Calculated properties

With r2SCAN+rVV10, we obtain for amorphous Ge–Sb–Te–Se (9 at.% Ge, 17 at.% Sb, 10 at.% Te and 64 at.% Se) (remark: a learned potential made the glass; its conductivities tend to be high) a Cahill-Pohl minimum thermal conductivity at 300 K of 0.26 W m-1 K-1, a high-temperature limit of the Cahill-Pohl minimum thermal conductivity of 0.26 W m-1 K-1, a longitudinal sound velocity v<sub>l</sub> of 2.25 km/s and a shear wave speed of 1.22 km/s. Calculations on amorphous In<sub>0.74</sub>Si<sub>0.18</sub>Sn<sub>0.08</sub>O<sub>x</sub> with r2SCAN+rVV10 (remark: a learned potential made the glass) yield a Cahill-Pohl minimum thermal conductivity at 300 K of 0.91 W m-1 K-1, a high-temperature limit of the Cahill-Pohl minimum thermal conductivity of 1.0 W m-1 K-1, a longitudinal sound velocity v<sub>l</sub> of 5.01 km/s and a shear wave speed of 2.53 km/s. Calculations on amorphous Si<sub>0.53</sub>Al<sub>0.47</sub>O<sub>x</sub> with r2SCAN+rVV10 (remark: a learned potential made the glass) yield a Cahill-Pohl minimum thermal conductivity at 300 K of 1.1 W m-1 K-1, a high-temperature limit of the Cahill-Pohl minimum thermal conductivity of 1.3 W m-1 K-1, a longitudinal sound velocity v<sub>l</sub> of 6.26 km/s and a shear wave speed of 3.61 km/s. Calculations on amorphous Zr76La16Hf8 oxide with r2SCAN+rVV10 (remark: a learned potential made the glass) yield a Cahill-Pohl minimum thermal conductivity at 300 K of 0.98 W m-1 K-1, a high-temperature limit of the Cahill-Pohl minimum thermal conductivity of 1.1 W m-1 K-1, a longitudinal sound velocity v<sub>l</sub> of 5.47 km/s and a shear wave speed of 2.84 km/s. Calculations on amorphous indium gallium zinc oxide (Ga/(In+Ga+Zn) = 0.28, Zn/(In+Ga+Zn) = 0.28) with r2SCAN+rVV10 (remark: a learned potential made the glass) yield a Cahill-Pohl minimum thermal conductivity at 300 K of 0.92 W m-1 K-1, a high-temperature limit of the Cahill-Pohl minimum thermal conductivity of 1.0 W m-1 K-1, a longitudinal sound velocity v<sub>l</sub> of 5.02 km/s and a shear wave speed of 2.49 km/s. With r2SCAN+rVV10, we obtain for amorphous silicon aluminum oxynitride (Si<sub>0.59</sub>Al<sub>0.41</sub>O<sub>0.735</sub>N<sub>0.706</sub>) (remark: a learned potential made the glass) a Cahill-Pohl minimum thermal conductivity at 300 K of 1.4 W m-1 K-1, a high-temperature limit of the Cahill-Pohl minimum thermal conductivity of 2.0 W m-1 K-1, a longitudinal sound velocity v<sub>l</sub> of 8.54 km/s and a shear wave speed of 4.80 km/s. Calculations on amorphous Ga61Sn29Hf10 oxide with r2SCAN+rVV10 (remark: a learned potential made the glass) yield a Cahill-Pohl minimum thermal conductivity at 300 K of 1.0 W m-1 K-1, a high-temperature limit of the Cahill-Pohl minimum thermal conductivity of 1.2 W m-1 K-1, a longitudinal sound velocity v<sub>l</sub> of 5.50 km/s and a shear wave speed of 2.87 km/s. Calculations on amorphous Si–C–N–O (64 at.% Si, 17 at.% C, 11 at.% N and 8 at.% O, density 2.235 g/cm³) with r2SCAN+rVV10 (remark: a learned potential made the glass) yield a Cahill-Pohl minimum thermal conductivity at 300 K of 1.2 W m-1 K-1, a high-temperature limit of the Cahill-Pohl minimum thermal conductivity of 1.5 W m-1 K-1, a longitudinal sound velocity v<sub>l</sub> of 7.68 km/s and a shear wave speed of 4.86 km/s. With r2SCAN+rVV10, we obtain for amorphous Sb–Se (44 at.% Sb and 56 at.% Se) (remark: a learned potential made the glass; its conductivities tend to be high) a Cahill-Pohl minimum thermal conductivity at 300 K of 0.26 W m-1 K-1, a high-temperature limit of the Cahill-Pohl minimum thermal conductivity of 0.27 W m-1 K-1, a longitudinal sound velocity v<sub>l</sub> of 2.28 km/s and a shear wave speed of 1.23 km/s. With r2SCAN+rVV10, we obtain for amorphous In39Sn39Ga22 oxide (remark: a learned potential made the glass) a Cahill-Pohl minimum thermal conductivity at 300 K of 0.94 W m-1 K-1, a high-temperature limit of the Cahill-Pohl minimum thermal conductivity of 1.1 W m-1 K-1, a longitudinal sound velocity v<sub>l</sub> of 5.17 km/s and a shear wave speed of 2.56 km/s. Calculations on amorphous Sb–Se (43 at.% Sb and 57 at.% Se) with r2SCAN+rVV10 (remark: a learned potential made the glass; its conductivities tend to be high) yield a Cahill-Pohl minimum thermal conductivity at 300 K of 0.27 W m-1 K-1, a high-temperature limit of the Cahill-Pohl minimum thermal conductivity of 0.27 W m-1 K-1, a longitudinal sound velocity v<sub>l</sub> of 2.30 km/s and a shear wave speed of 1.22 km/s. Calculations on amorphous Sb–Te (39 at.% Sb and 61 at.% Te) with r2SCAN+rVV10 (remark: a learned potential made the glass; its conductivities tend to be high) yield a Cahill-Pohl minimum thermal conductivity at 300 K of 0.23 W m-1 K-1, a high-temperature limit of the Cahill-Pohl minimum thermal conductivity of 0.24 W m-1 K-1, a longitudinal sound velocity v<sub>l</sub> of 2.22 km/s and a shear wave speed of 1.18 km/s. With r2SCAN+rVV10, we obtain for amorphous silicon-nitrogen (68 at.% Si and 32 at.% N, density 2.447 g/cm³) (remark: a learned potential made the glass) a Cahill-Pohl minimum thermal conductivity at 300 K of 1.2 W m-1 K-1, a high-temperature limit of the Cahill-Pohl minimum thermal conductivity of 1.6 W m-1 K-1, a longitudinal sound velocity v<sub>l</sub> of 8.32 km/s and a shear wave speed of 5.01 km/s. With r2SCAN+rVV10, we obtain for amorphous La<sub>0.46</sub>Si<sub>0.35</sub>Ti<sub>0.19</sub>O<sub>x</sub> (remark: a learned potential made the glass) a Cahill-Pohl minimum thermal conductivity at 300 K of 0.87 W m-1 K-1, a high-temperature limit of the Cahill-Pohl minimum thermal conductivity of 0.97 W m-1 K-1, a longitudinal sound velocity v<sub>l</sub> of 5.04 km/s and a shear wave speed of 2.53 km/s. Calculations on amorphous GaZnO<sub>x</sub> (Ga:Zn = 95:5) with r2SCAN+rVV10 (remark: a learned potential made the glass) yield a Cahill-Pohl minimum thermal conductivity at 300 K of 1.1 W m-1 K-1, a high-temperature limit of the Cahill-Pohl minimum thermal conductivity of 1.2 W m-1 K-1, a longitudinal sound velocity v<sub>l</sub> of 5.53 km/s and a shear wave speed of 2.88 km/s. With r2SCAN+rVV10, we obtain for amorphous Si91Al9 oxynitride with 73% N (remark: a learned potential made the glass) a Cahill-Pohl minimum thermal conductivity at 300 K of 1.5 W m-1 K-1, a high-temperature limit of the Cahill-Pohl minimum thermal conductivity of 2.2 W m-1 K-1, a longitudinal sound velocity v<sub>l</sub> of 9.33 km/s and a shear wave speed of 5.43 km/s.